DFT results

r2SCAN run on Mn3Ni8Cu2Ga3 (Pmmm) finished: theoretical band gap = 0.00 eV
PBE+D3 run on Cl2 N1 O1 (P2_1, #4) finished: theoretical band gap = 1.46 eV
PBEsol run on tantalum titanium carbide (Ta3TiC4) (Pm-3m, #221) finished: crystal density = 12.36 g/cm3, avg. NN distance r_NN = 2.206 angstrom, a-axis length = 4.411 angstrom, average nearest-neighbor distance around Ta (CN = 6) = 2.206 angstrom, average nearest-neighbor distance around Ti (CN = 6) = 2.206 angstrom
rev-vdW-DF2 run on TiGe2OF6 (C2) finished: crystal density = 3.36 g/cm3, E_hull (compound itself excluded from the hull) = 82 meV per atom